DFT results

Cd2SnS3 in P-3m1
functional: BEEF-vdW
calculated smallest direct gap: 1.003 eV

RbC8 in Fddd
functional: r2SCAN
permittivity at 633 nm (ε1): -1.4
permittivity at 633 nm (ε2): 0.58

antifluorite Na$_{2}$O, nonmagnetic calculation
functional: r2SCAN+U
shear modulus: 34.8 GPa
Young's modulus: 85.4 GPa

MgFe6Ge4 in R-3m, (0001) surface, 13.0 Å film
functional: r2SCAN
density of states within about 0.2 eV of the Fermi level: 0.434 states/eV per atom
spin polarisation near the Fermi level: -15.72 %
largest spin moment on one atom: 2.831 μB

L12 Mn$_{3}$Ge, under biaxial strain of -2% in the (001) plane
functional: mBEEF
volume: 12.0 Å³/atom

HfO$_{2}$-Al$_{2}$O$_{3}$-SrO glass (molar ratio 61:13:26)
functional: r2SCAN+rVV10
remark: a learned potential made the glass; this method failed its lab check; its conductivities tend to be low
Allen-Feldman thermal conductivity (100 K): 0.354 W/(m K)
Allen-Feldman thermal conductivity (150 K): 0.481 W/(m K)
Allen-Feldman thermal conductivity (200 K): 0.578 W/(m K)
Allen-Feldman thermal conductivity (250 K): 0.649 W/(m K)
Allen-Feldman thermal conductivity (400 K): 0.765 W/(m K)
Allen-Feldman thermal conductivity (500 K): 0.802 W/(m K)

Cu$_{2}$NiF$_{5}$(010) surface in Cmcm, terminated by 2 F, with 2 Cu beneath
functional: r2SCAN
moment within spheres of topmost atoms (Cu): 0.41 μB
moment within spheres of topmost atoms (Ni): 1.68 μB

SrCa$_{3}$Al$_{2}$Ge$_{2}$O$_{12}$(111) surface in P-4m2
functional: r2SCAN+rVV10
surface energy: 1.35 J/m2

palladium(111)–barium sulfate (100) interface
functional: r2SCAN+rVV10
spacing: 2.16 Å

RuRh$_{5}$Al$_{6}$(001) surface in Immm, 12.6 Å thick
functional: MGGAC
density of states within about 0.2 eV of the Fermi level: 0.323 states/eV per atom

NaAlHfPbO$_{6}$ in R3
functional: MS-PBEl
volume: 12.1 Å³/atom

Ba$_{2}$In$_{2}$Sn$_{3}$ in C2/m
functional: r2SCAN
states at Fermi level with spin-orbit coupling: 0.39 per eV per atom

CaLa$_{5}$Sn$_{3}$ in P6$_{3}$/mcm
functional: r2SCAN
electrons per atom (filled shells, Sn 5p): 3.0
band centre from the Fermi level (filled shells, Sn 5p): -1.90 eV

FeVO$_{4}$-II
functional: r2SCAN+U
net magnetic moment: 0.00 μB/atom

AgZn$_{2}$BO$_{4}$ in I-42m
functional: r2SCANh
formation energy: -1.66 eV/atom

CsCmO$_{2}$ in P6$_{3}$/mmc
functional: r2SCAN
distance to the next valence band of its spin: 0.00 eV

MgS in R3m
functional: SG4
calculated smallest direct gap: 3.330 eV

Bi$_{2}$TiO$_{5}$ in Cmc2$_{1}$
functional: r2SCAN
remark: signs depend on the cell's orientation
ions' part of the Pockels coefficient (r42): 5.38 pm/V
ions' part of the Pockels coefficient (r23): 4.58 pm/V
ions' part of the Pockels coefficient (r13): -1.23 pm/V
ions' part of the Pockels coefficient (r51): 0.44 pm/V
ions' part of the Pockels coefficient (r33): 0.15 pm/V

VCoPt$_{2}$ in P4/mmm
functional: r2SCAN
interband ε2 (0.5 eV): 46
interband ε2 (0.75 eV): 32
interband ε2 (1 eV): 26
interband ε2 (1.25 eV): 27
interband ε2 (1.5 eV): 39
interband ε2 (2 eV): 47

Ca2ZnSnO5 in Cmc21, at 600 K
functional: r2SCAN
median speed (heat carriers along the worst direction): 1.9 km/s
median lifetime (heat carriers along the worst direction): 2.4 ps

Pm$_{6}$TcO$_{12}$ in R-3
functional: r2SCAN
site moments without 4f moments (Tc): 0.57 μB

La$_{4}$TeSe$_{3}$At$_{4}$ in Cm
functional: HSE06+D3(BJ)
bulk modulus: 28 GPa

C$_{2}$HCuN$_{4}$O$_{2}$ in P2$_{1}$2$_{1}$2$_{1}$
functional: HSE06
calculated band gap: 1.92 eV

LuCu6O8 in Fm-3m
functional: r2SCAN
electrons per atom (filled shells, Lu 5d): 1.2
band centre from the Fermi level (filled shells, Lu 5d): -4.72 eV
electrons per atom (filled shells, Lu 4f): 14
band centre from the Fermi level (filled shells, Lu 4f): -2.52 eV
electrons per atom (filled shells, Cu 3d): 9.2
band centre from the Fermi level (filled shells, Cu 3d): -3.04 eV

wurtzite AlN in P63mc, Fe on Al's site
functional: r2SCAN, against HSE06's band edges
defect's donor level, below the conduction-band bottom: 4.61 eV
defect's acceptor level, above the valence-band top: 3.75 eV
defect's deepest level, from the nearer band edge: 1.85 eV

LiRuO$_{3}$ in R3c
functional: LDA
reflectance at 58.4 nm by TDDFT: 12.5 %
reflectance at 30.4 nm by TDDFT: 1.25 %
depth of absorption at 58.4 nm by TDDFT: 6.5 nm
depth of absorption at 30.4 nm by TDDFT: 15.1 nm

TiTaMoRu in P4mm
functional: r2SCAN
field gradient Vzz (Ti): 0.04 ×10²¹ V/m²
field gradient Vzz (Ta): 0.64 ×10²¹ V/m²
field gradient's asymmetry (Ta): 0.00
quadrupole coupling size (Ta): 49.1 MHz
highest NQR line (Ta): 10.5 MHz
field gradient Vzz (Mo): 5.75 ×10²¹ V/m²

SrHfO3 in C2/m
functional: PBEsol
lowest optical phonon at the zone centre (negative if imaginary): 91.65 cm⁻¹
mean electronic relative permittivity: 3.956
long-wavelength refractive index (mean over directions): 1.989

AgGaSnS4 in I-4
functional: r2SCAN+rVV10 shifted to the HSE06 gap
calculated onset above band gap: 0.03 eV
onset of direct absorption at 10 per μm: 3.25 eV
direct absorption at 589 nm: 0.00 per μm
efficiency of an ideal solar cell 0.5 μm thick by direct absorption: 10.0 %

Ag$_{2}$NiVS$_{4}$ in P-42m
functional: r2SCAN
gap slope with pressure: -58.2 meV/GPa
calculated gap slope with log volume: 1.81 eV
calculated least direct gap slope with log volume: 1.64 eV
log moment slope with log volume: 0.62
hydrostatic bulk modulus: 31.1 GPa

BaAg$_{2}$Te$_{2}$ in Pnma
functional: r2SCAN+rVV10
highest mode slope: 6.0 cm-1/GPa
highest mode Gruneisen parameter: 1.90
least Gruneisen parameter of modes from 50 cm-1: 1.6
bulk modulus: 46 GPa

BaSb$_{2}$(PO$_{4}$)$_{4}$ in R-3
functional: r2SCAN+rVV10
formation energy: -2.24 eV/atom